formula; space group; system; experiment; theory; remark; result
OsNa3K2O6; C2/m, monoclinic; -; -; r²SCAN; -; "mh* along b 13 m_e; hole effective mass at 14° from the normal to the bc plane 17 m_e"
Al3Ga4P7; R3m, rhombohedral; same cell size and shape as Ga4Al3As7; -; HISS; -; calculated minimum vertical band gap 2.618 eV
Pb5Si3; Pm, monoclinic; -; -; HSE; -; average DOS within approximately ±0.2 eV of the Fermi level 0.107 states/eV per atom
Al3Au8Cu2; Cmmm, orthorhombic; -; -; r²SCAN; -; total DOS at the Fermi energy calculated with SOC 0.31 per eV per atom
ZnRbAs; P63/mmc, hexagonal; -; -; HSE; -; formation energy from the elements -0.53 eV atom⁻¹
Np3Sr2BaN8; R3m, rhombohedral; -; -; r2SCAN shifted to the HSE06 gap; -; "no(589 nm) 3.39; nc(589 nm) 2.54"
In2Zn9Y3; Immm, orthorhombic; -; -; r²SCAN; -; "electric field gradient Vzz at In -7.36 ×10²¹ V/m²; asymmetry parameter of the electric field gradient at In 0.69; magnitude of the In quadrupole coupling constant 137 MHz; position of the highest-frequency peak in the indium NQR spectrum 22.0 MHz"
CaO2; C2/c; -; -; r²SCAN; -; low-frequency dielectric constant 9.0
monoclinic HfO2; P21/c, monoclinic; Nb-N pair (NbHf–NO); -; PBE0; the host may rearrange around N_O–Nb_Hf(+4); "(5+/4+) transition level above the valence band 1.27 eV; (4+/3+) transition level above the valence band 1.61 eV"
GdVP2O8; C2, monoclinic; absolute temperature 600 K; -; r2SCAN+U; -; "median mean free path Λ of thermal energy carriers 6.8 nm; median velocity of the phonons responsible for heat conduction 2.9 km s⁻¹; median phonon lifetime (heat-carrying modes) 2.1 ps"
TlPt2Se3; P-3m1; holes; -; HSE06 + spin-orbit coupling; -; "S (300 K, doping 1e+18 cm⁻³) 431 μV K⁻¹; S (300 K, doping 1e+19 cm⁻³) 243 μV K⁻¹; S (300 K, doping 1e+20 cm⁻³) 123 μV K⁻¹; S (300 K, doping 1e+21 cm⁻³) 39 μV K⁻¹"
ordered MgS0.5Te0.5; P1, triclinic; -; -; LAK; doubtful: it includes the strain energy of another functional's geometry; ΔE vs. I-42d order 22.22 meV per atom
CaBaGe; Pnma, orthorhombic; -; -; r2SCAN + spin-orbit coupling; The undoped crystal's own electrons and holes change the coefficient by 10 μV/K or more up to 10¹⁹ per cm³ at 600 K and up to 10²⁰ at 900 K, and the second set's often at heavier doping and lower temperature too. Those values, of which some even have their sign reversed, hang on the gap, and on giving electrons and holes the same relaxation time. r2SCAN usually makes a gap too narrow. HSE06 gives these bands a gap of 0.68 eV; "thermoelectric power of the undoped crystal parallel to the a axis at 300 K -174 μV K⁻¹; Sb (undoped, 300 K) -352 μV K⁻¹; Sb (undoped, 600 K) -242 μV K⁻¹; Sb (undoped, 900 K) -195 μV K⁻¹"
Gd4P3Sb; Cmmm; -; -; HSE; -; "average DOS within approximately ±0.2 eV of the Fermi level 0.060 states/eV per atom; DOS spin polarization near EF 47.18 %; largest atomic spin magnetic moment 7.054 Bohr magnetons"
BiNO2F6; Cmmm; -; -; HSEsol; -; calculated minimum vertical band gap 5.297 eV
Sr6N2Te3; I4/mmm, tetragonal; -; -; r2SCAN+rVV10; -; "convex hull distance ΔE_hull 70 meV per atom; E_coh per atom 4.07 eV atom⁻¹; density 4.64 g/cc; heat of formation with spin-orbit effects included -1.446 eV atom⁻¹"
PbPdPr; P-62m, hexagonal; -; -; r²SCAN; -; ρλ along the worst axis 43.3 ×10⁻¹⁶ Ω m²
monoclinic ZrO2; P21/c, monoclinic; Au substitutional on Zr (AuZr); -; HSE; -; full width at half maximum of the emission band at 300 K for hole capture at charge -2 0.73 eV
CoHfSi; Pnma, orthorhombic; dilute solid solution of arsenic; -; r²SCAN; "it replaces Si; with a chemical potential of -1.59 eV for the replaced atom"; impurity solution energy relative to its pure element -1.62 eV
arsenopyrite-type RuSbTe; -; -; -; PBEsol+DMFT; -; "largest long-lived d-shell local moment in the paramagnetic state 0.025 Bohr magnetons; max. instantaneous d moment 1.386 Bohr magnetons"
BiNbO4; P21; -; BiNbO4 (phase not stated): density 7.297 g/cm³ (from XRD lattice parameters); r²SCAN; -; "density 5.78 g/cc; E_coh per atom 5.51 eV atom⁻¹"
Rb2Se; Fdd2; on the lattice of Cs2Se; -; r²SCAN; -; calculated band gap 1.86 eV
Zn2PtMg8; C2/m, monoclinic; -; -; r²SCAN; -; stiffness coefficient c46 0.0 GPa
Cr3Si-type AlNb3; -; under 3 GPa pressure; -; PBEsol+DMFT; -; "largest long-lived d-shell local moment in the paramagnetic state 0.196 Bohr magnetons; max. instantaneous d moment 1.742 Bohr magnetons; quasiparticle mass enhancement factor m*/mb 1.130"